With PBE0, we obtain for monoclinic tungsten dioxide in P2_1/c, No. 14 a calculated minimum direct band gap of 1.16 eV.

With DFT-HSE06, we obtain for TiP2O7 in Pa-3 a calculated minimum direct band gap of 4.62 eV and a calculated energy gap including spin-orbit interaction of 4.56 eV.